With HSE06 + SOC, we obtain for the interface of AlGaN (Al fraction 0.0625) with InGaN (In fraction 0.125) on GaN(10$\bar{1}$0) a CBM of In$_{0.125}$Ga$_{0.875}$N relative to Al$_{0.0625}$Ga$_{0.9375}$N of -0.367 eV, a computed band gap of Al$_{0.0625}$Ga$_{0.9375}$N of 3.32 eV and a computed band gap of In$_{0.125}$Ga$_{0.875}$N of 2.77 eV.
With a dielectric-dependent hybrid + SOC, we obtain for the interface of Sr$_{0.5}$Pb$_{0.5}$Sn$_{0.25}$Ge$_{0.75}$O$_3$ with CaHf$_{0.5}$Sn$_{0.5}$O$_3$ on KTaO$_3$(001) (remark: this method failed a lab check: barrier for electrons) a CBM of CaHf$_{0.5}$Sn$_{0.5}$O$_3$ relative to Sr$_{0.5}$Pb$_{0.5}$Sn$_{0.25}$Ge$_{0.75}$O$_3$ of 3.774 eV.
Calculations on In0.125Al0.5625Ga0.3125As/In0.125Al0.4375Ga0.4375As on InP(001) with HSE06 + SOC yield a CBM of In$_{0.125}$Al$_{0.4375}$Ga$_{0.4375}$As relative to In$_{0.125}$Al$_{0.5625}$Ga$_{0.3125}$As of -0.109 eV, a VBM of In$_{0.125}$Al$_{0.5625}$Ga$_{0.3125}$As relative to In$_{0.125}$Al$_{0.4375}$Ga$_{0.4375}$As of -0.0811 eV, a computed band gap of In$_{0.125}$Al$_{0.5625}$Ga$_{0.3125}$As of 1.49 eV and a computed band gap of In$_{0.125}$Al$_{0.4375}$Ga$_{0.4375}$As of 1.30 eV.
Calculations on In0.6875Al0.3125P/In0.6875Ga0.3125P on In0.6875Ga0.3125P(001) with HSE06 + SOC yield a CBM of In$_{0.6875}$Ga$_{0.3125}$P relative to In$_{0.6875}$Al$_{0.3125}$P of -0.337 eV, a VBM of In$_{0.6875}$Al$_{0.3125}$P relative to In$_{0.6875}$Ga$_{0.3125}$P of -0.135 eV, a computed band gap of In$_{0.6875}$Al$_{0.3125}$P of 2.104 eV and a computed band gap of In$_{0.6875}$Ga$_{0.3125}$P of 1.632 eV.